{"formula": "Cs2HgSnS4", "sg": "P21/c", "xc": "r²SCAN+rVV10, quasi-harmonic to first order, at constant pressure, with the electrons' part, if any", "heat capacity at constant pressure at 300 K by r2SCAN [J/(mol K)]": 192.0}
{"formula": "MgGaAlO4", "sg": "P4122", "xc": "r²SCAN, quasi-harmonic to first order, at constant pressure, with the electrons' part, if any", "heat capacity at constant pressure at 300 K by r2SCAN [J/(mol K)]": 121.1}
{"formula": "YNi5Ge3", "sg": "Pnma", "xc": "r²SCAN, quasi-harmonic to first order, at constant pressure, with the electrons' part, if any", "heat capacity at constant pressure at 300 K by r2SCAN [J/(mol K)]": 216.9}
{"formula": "LuIr3Si7", "sg": "R-3c", "xc": "r²SCAN, quasi-harmonic to first order, at constant pressure, with the electrons' part, if any", "heat capacity at constant pressure at 300 K by r2SCAN [J/(mol K)]": 241}